Calculated properties

RhAl3 in Pm-3m, #221
functional: PBE
computed energy gap: 0.00 eV

KCu2F5 in Cmmm, #65
functional: r²SCAN
computed energy gap: 1.20 eV